O9Sb2Sr3Zn [P-3m1] was studied in r2SCAN, where its calculated lowest direct bandgap equals 1.503 eV. Within r2SCAN + spin-orbit coupling, Al2CrS4 [P-1] is found to have a magneto-crystalline anisotropy energy density K_MCA of 0.41 MJ/m³ and an E_MAE of 0.32 meV per magnetic atom. CuFe2Pt2 [C2/m] was studied in r2SCAN, where its resistivity × MFP, worst axis equals 11.8 ×10⁻¹⁶ Ω m² and its spin polarisation of the current equals 55 %. Within HSE06, Cd4Cu [I4/mmm] is found to have a softest optical mode frequency at q = 0 (negative if unstable) of 45.10 cm⁻¹. AlCaGa [P63mc] was studied in r2SCAN, where its Re(ε) at 633 nm equals 1.1 and its imaginary part of the dielectric function at 633 nm equals 49. H3KO6Se2 [Pbcn] was studied in r2SCAN+rVV10, where its volume per atom equals 13 Å³/atom. LaAl3Si2 [P6/mmm] was studied in r2SCAN, where its shear modulus G equals 44.5 GPa, its elastic modulus equals 114 GPa, its Poisson's ratio equals 0.28, its mass per unit volume equals 4.06 g/cm³, its bulk modulus B equals 85.5 GPa and its elastic anisotropy index Aᵁ equals 0.08. GaHoO3 [Pnma] was studied in r2SCAN, where its n-type DOS effective mass equals 0.44 m_e, its effective density of states in the conduction band at 300 K equals 7.3e+18 cm^-3 and its energy separation between the two lowest conduction bands equals 1.93 eV. Ag2BaGa5 [Immm] was studied in r2SCAN, where its ε_2^inter(0.5 eV) equals 77, its ε_2^inter(0.75 eV) equals 53, its ε_2^inter(1 eV) equals 44, its ε_2^inter(1.25 eV) equals 45, its ε_2^inter(1.5 eV) equals 31 and its ε_2^inter(2 eV) equals 23. CrGeMo2 [P42/mmc] was studied in r2SCAN, where its volume-normalized absorption cross section of a small nanosphere in water (400–700 nm) equals 10 μm²/μm³ and its volume-normalized absorption cross section of a small nanosphere in water (700–1350 nm) equals 3.9 μm²/μm³. Within r2SCAN+DMFT at 600 K with a fixed double counting, Co7Ni2Al [P4/mmm] (double counting: fixed, bands: r2scan, kelvin: 600) is found to have a magnetic-ion share of the DMFT DOS at the gap edge where that share is smaller (0 if gapless or if a wide band sets the gap) of 0.00 % and a mean persistent Co moment (DMFT) of 0.96 μ_B. Ag2BaS2Se2Sn [C2] was studied in r2SCAN+rVV10, where its C44 equals 17.5 GPa, its C55 equals 11.9 GPa, its C66 equals 18.9 GPa, its C15 equals 1.9 GPa, its C25 equals -5.6 GPa and its C35 equals -2.1 GPa. Sn2SiGe3 [I-4m2] was studied in PET-OMat-S (machine-learned potential), where its bulk modulus B_0 equals 51 GPa. Cl6K2RbSc [R-3] (+0.5% strain applied along the [11-20] axis) was studied in r2SCAN, where its softest optical mode frequency at q = 0 (negative if unstable) equals 58.88 cm⁻¹, its relative permittivity ε_r (electronic contribution, averaged over directions) equals 2.443 and its orientationally averaged refractive index in the long-wavelength limit equals 1.563. Within HSE06, the complex formed by a substitutional tin atom and a substitutional nitrogen atom in c-Si is found to have a binding energy of the complex (positive = bound) for Fermi level at the valence band maximum of 0.64 eV, a binding energy of the complex (positive = bound) for Fermi level in the middle of the gap of 0.54 eV, a binding energy of the complex (positive = bound) for Fermi level at the conduction band minimum of 0.37 eV and a binding energy of the complex (positive = bound) for neutral pair from neutral constituents of 0.41 eV. Within r2SCAN+rVV10, CaMoO4(001) (I41/a) deposited on Y2MoO6(010) (C2/c) is found to have a work of separation W_sep of 1.76 J m-2, a minimum distance across the interface d_min of 2.31 Å and a dipole potential step across the interface of -0.185 eV. SrCa2FeH8 [P-3m1] was studied in r2SCAN shifted to the HSE06 gap, where its ordinary refractive index at 589 nm equals 1.96 and its refractive index along the c axis at 589 nm equals 1.92. Within r2SCAN+rVV10, Eu2I5K [P21/c] is found to have a bulk modulus B_0 of 21 GPa. Within r2SCAN shifted to the HSE06 gap, Mg4N12P6Se [I-43m] is found to have a long-wavelength refractive index of 1.92, a high-frequency dielectric constant ε_∞ of 3.67, a real refractive index (589 nm) of 1.95, an Abbe number (ν_d) of 45, a direct absorption edge (α = 1 μm⁻¹) of 6.49 eV and a calculated excess of the optical onset over the energy gap of 0.19 eV. Within HSE06, hafnium replacing tantalum (14-fold site) in Al3Ta5 [Fmmm] (site fraction 1/20) is found to have a substitutional energy of 0.4 eV. chalcopyrite AgGaS2 [I-42d] was studied in r2SCAN, where its highest LO frequency of the IR-active modes equals 390 cm⁻¹. Ta4Ti [R-3m] was studied in EAM (force field), where its softest optical mode frequency at q = 0 (negative if unstable) equals 106.7 cm⁻¹. Within r2SCAN shifted to the HSE06 gap, O2Sb2Se3Sr2 [C2/m] is found to have a calculated excess of the optical onset over the energy gap of 0.12 eV, a direct absorption edge (α = 10 μm⁻¹) of 2.01 eV and an ideal solar cell efficiency for a 0.5 μm thick absorber with direct absorption only of 28.4 %. The 193Ir Mössbauer spectrum of YIr2PdB [P4/mmm] was studied in r2SCAN, where its δ_IS (Ir, rel. to Ir metal) equals -0.22 mm/s. Within PBEsol, NaAlVO4 [I-4] is found to have an average DOS within approximately ±0.2 eV of the Fermi level of 0.657 states/eV per atom, a degree of spin polarisation around E_F of 100 % and a max. atomic spin moment m_s of 0.770 μ_B. Holes in InSbS4 [P2/m] was studied in HSE06 + spin-orbit coupling, where its thermoelectric power (TEP) at 300 K with doping of 1e+18 per cubic centimetre equals 532 uV/K, its thermoelectric power (TEP) at 300 K with doping of 1e+19 per cubic centimetre equals 335 uV/K, its thermoelectric power (TEP) at 300 K with doping of 1e+20 per cubic centimetre equals 152 uV/K and its thermoelectric power (TEP) at 300 K with doping of 1e+21 per cubic centimetre equals 43 uV/K. Within r2SCAN+rVV10, Nb3Al2C(110) (P4132) deposited on ScPd3(110) (Pm-3m) is found to have a work of separation W_sep of 4.25 J m-2, a minimum distance across the interface d_min of 2.41 Å and a Φ(film) − Φ(substrate) of -0.55 eV. Within r2SCAN, CaMg4Zn2 [Cmmm] is found to have a Re(ε) at 633 nm of -16 and an imaginary part of the dielectric function at 633 nm of 12. Within r2SCAN+rVV10, the (001) surface plane of ClPrTe [P4/nmm] (terminated by Te over Pr) is found to have a surface energy of 0.6 J m-2. The (101) surface plane of B11 AgZr (terminated by half a plane of Zr over Ag) was studied in r2SCAN, where its workfunction equals 3.6 eV. Within r2SCAN, the (331) surface of MgHfIr2 [Fm-3m] is found to have a surface energy of 2.5 J m-2. Within r2SCAN, NiW4 [I4/m] ((001) plane strained biaxially by -2%) is found to have a lattice parameter a of 6.709 Å, a cell parameter along the c axis of 3.298 Å, a mass per unit volume of 17.77 g/cm³, an average nearest-neighbor distance ⟨d_NN⟩ of 2.656 Å, a smallest first-neighbour distance of nickel of 2.674 Å and a longest center-to-vertex distance in the Ni coordination polyhedron of 2.674 Å.